Simulation summary

crystal  symmetry  case  functional  remark  result
CsCeIn2Br6  R3, No. 146  -  r²SCAN+U  -  μ_0M 0.027 T
cubic Y2O3  Ia-3  F on O's site next to a vacancy of O  DFT-HSE06  -  E(2+/3+) - E_VBM 2.80 eV; E_CBM - E(2+/3+) 2.86 eV; E(+/2+) - E_VBM 3.87 eV; E_CBM - E(+/2+) 1.79 eV; E(0/+) - E_VBM 5.01 eV; donor ionization energy (0/+) 0.65 eV
SnHg2ZnTe4  R3m  -  DFT-HSE06  -  calculated electronic band gap 0.78 eV
Ca6PdZn5  Cmmm, No. 65  -  DFT-r2SCAN  -  wavelength of the reflectance dip 510 nm; reflectivity at the dip 42 %
KPu2Br8  P-1  -  r²SCAN+rVV10  -  net magnetization 0.82 μB per atom
Au2HfAl  P63/mmc, No. 194  -  DFT-r2SCAN  -  V/N 18.2 A^3/atom
BiGaGe2Te6  R3  -  r²SCAN+rVV10  -  shear elastic modulus 15 GPa; elastic modulus 38 GPa
Co3Be17Al4  P-43m  spin-orbit: if heavy  DFT-r2SCAN  -  line resistivity at 8 nm linewidth and 300 K (square cross-section, r2SCAN with any spin-orbit coupling correction) 51.9 μΩ-cm
ScCrN2  R-3m, No. 166  -  DFT-r2SCAN  -  average self-force constant of Sc 263 N/m; average self-force constant of Cr 248 N/m; average self-force constant of N 245 N/m
BaUP2S8  P42/mbc, No. 135  calculated at 600 K  r²SCAN+rVV10  -  phonon thermal conductivity along the a axis 0.75 W m⁻¹ K⁻¹; lattice thermal conductivity along [010] 0.75 W m⁻¹ K⁻¹; lattice part of the thermal conductivity along c 1.1 W m⁻¹ K⁻¹
γ-Ge3N4  Fd-3m, No. 227  O substitutional on N (O_N), in equilibrium with the competing phases the host would decompose into  r²SCAN with HSE06 band edges  further charges may be stable  E_form (E_F at midgap) 0.26 eV
Ca5FeSi6O18  P-1, No. 2  -  r²SCAN+U  -  rms displacement u_rms of Si along [100] at T = 298 K 0.065 Å; root mean square displacement (RMSD) of Si along the crystallographic b axis at 298 K 0.070 Å; u_rms,∥c(Si, 298 K) 0.070 Å; rms displacement u_rms of O along [100] at T = 298 K 0.091 Å; root mean square displacement (RMSD) of O along the crystallographic b axis at 298 K 0.092 Å; u_rms,∥c(O, 298 K) 0.099 Å
Ba2Mg(BO3)2  R-3m, No. 166  -  DFT-HSE06  -  E_form -2.87 eV/atom
Cd4BeSe5  I-4  -  r²SCAN and r²SCAN+rVV10  -  refractive index for light polarized perpendicular to the c axis 2.520; refractive index for light polarized along the c axis 2.531
Cu16GaAl15Se16S16  C2  (021) surface  DFT-r2SCAN  -  surface energy γ 0.59 J/m^2
La5Pt2In  I4/mcm, No. 140  -  DFT-r2SCAN  -  intraband plasma frequency 2.20 eV; Fermi-surface rms average of v_F 2.51 ×10⁵ m/s; bulk resistivity × electron mean free path 27.6 ×10⁻¹⁶ Ω m²; smallest intraband plasma frequency 2.10 eV; maximum plasma frequency 2.25 eV; product of resistivity and electron mean free path along the most favourable axis 26.9 ×10⁻¹⁶ Ω m²
Au2Co2TeO6  C2/m  -  DFT-PBEsol  -  V/N 13.5 A^3/atom
CaPuO4  R-3m, No. 166  -  r²SCAN+U  -  average Bader volume per Ca atom 11.3 Å³; average Bader volume per Pu atom 13.3 Å³; average Bader volume per O atom 12.7 Å³
Ca5Cu2Cd  I4/mcm  -  DFT-r2SCAN  -  occupation n_3d per Cu atom 9.9; Cu 3d-band center vs. E_F (occupied states) -2.99 eV; occupation n_4d per Cd atom 10; Cd 4d-band center vs. E_F (occupied states) -8.89 eV
Zr2SnSb3  P-4m2, No. 115  -  DFT-r2SCAN  -  E_form -0.58 eV/atom
triclinic CuWO4  P-1  -  WC  -  electronic density of states near the Fermi level (within about 0.4 eV) 0.395 states/eV per atom
Si0.36Al0.35Hf0.29O1.82 glass  -  -  r²SCAN+rVV10  a learned potential made the glass  Cahill–Pohl κ_min at 300 K 1.0 W m⁻¹ K⁻¹; Cahill-Pohl minimum thermal conductivity at high temperature 1.2 W m⁻¹ K⁻¹; P-wave velocity V_P 5.48 km s⁻¹; transverse sound velocity 3.05 km s⁻¹
BaCo(PO4)F  P212121, No. 19  -  r²SCAN+U  -  average Bader volume per Ba atom 23.1 Å³; average Bader volume per Co atom 9.9 Å³; average Bader volume per P atom 2.8 Å³; average Bader volume per O atom 14.2 Å³; average Bader volume per F atom 13.5 Å³
Mn2Te3  P63/mcm, No. 193  -  DFT-r2SCAN  doubtful: it includes the strain energy of another functional's geometry  E_form -0.32 eV/atom